* Ag2Zn4Al5 (Pbam): r2SCAN meta-GGA ε″ (interband, 3 eV) 9.5, ε″ (interband, 5 eV) 2.0
* La2NiPt3Al4 (P-4m2, #115): r2SCAN meta-GGA ε″ (interband, 3 eV) 7.8, ε″ (interband, 5 eV) 7.5
* ordered Sr0.25Ca0.75Au (P4/mmm, #123): r2SCAN meta-GGA ε″ (interband, 0.5 eV) 14, ε″ (interband, 0.75 eV) 5.2, ε″ (interband, 1 eV) 3.7, ε″ (interband, 1.25 eV) 3.5, ε″ (interband, 1.5 eV) 3.4, ε″ (interband, 2 eV) 3.5
* ZrTiGa (P63/mmc, #194): r2SCAN meta-GGA ε″ (interband, 0.5 eV) 32, ε″ (interband, 0.75 eV) 21, ε″ (interband, 1 eV) 30, ε″ (interband, 1.25 eV) 27, ε″ (interband, 1.5 eV) 27, ε″ (interband, 2 eV) 20